According to r²SCAN, SrCa₂Au₅ (Amm2, no. 38) has an atomic volume of 24 Å3/atom.